Within r2SCAN, Sr₃Lu₄O₉ (R3) is found to have a unit cell volume (hexagonal axes, Z = 3) of 741.7 Å³.
disodium carbonate (C2/m) was studied in r2SCAN, where its conventional cell volume equals 269.5 Å³ and its number of atoms in the cell equals 24.
Within r²SCAN+rVV10, Sr2SiS4 (P21) is found to have a volume of the conventional unit cell (14 atoms) of 338.1 Å³ and a volume per atom of 24.15 Å³.
Within PBEsol, ZrTiNi (P4/nmm) is found to have a cell volume V of 95.99 Å³ and a number of formula units Z of 2.